First-principles data

| compound | symmetry | method | result |
|---|---|---|---|
| Ti2GeN | P63/mmc | r2SCAN | Δ_SC 0.20 meV; superconducting gap spread 81 %; London penetration depth λ_L 46 nm; coherence length ξ 380 nm; electronic heat capacity coefficient renormalised by electron-phonon coupling 6.7 mJ/(K² mol of formula units); density of states at the Fermi level for both spins 0.48 per eV per atom |
| Zr3CN2 | P-3m1 | r2SCAN | Δ_SC 1.2 meV; superconducting gap spread 45 %; London penetration depth λ_L 36 nm; coherence length ξ 94 nm; electronic heat capacity coefficient renormalised by electron-phonon coupling 7.0 mJ/(K² mol of formula units); density of states at the Fermi level for both spins 0.30 per eV per atom |
| ZrPtAl | P-62c | r2SCAN | Δ_SC 0.96 meV; superconducting gap spread 23 %; London penetration depth λ_L 130 nm; coherence length ξ 23 nm; electronic heat capacity coefficient renormalised by electron-phonon coupling 10 mJ/(K² mol of formula units); density of states at the Fermi level for both spins 0.79 per eV per atom |
| ScNiC2 | P4/nmm | r2SCAN | Δ_SC 0.29 meV; superconducting gap spread 87 %; London penetration depth λ_L 62 nm; coherence length ξ 170 nm; electronic heat capacity coefficient renormalised by electron-phonon coupling 6.6 mJ/(K² mol of formula units); density of states at the Fermi level for both spins 0.47 per eV per atom |
| tin triphosphide | R-3m | r2SCAN | Δ_SC 0.018 meV; London penetration depth λ_L 62 nm; coherence length ξ 6300 nm; electronic heat capacity coefficient renormalised by electron-phonon coupling 2.7 mJ/(K² mol of formula units); density of states at the Fermi level for both spins 0.21 per eV per atom; free-carrier plasma frequency 3.7 eV |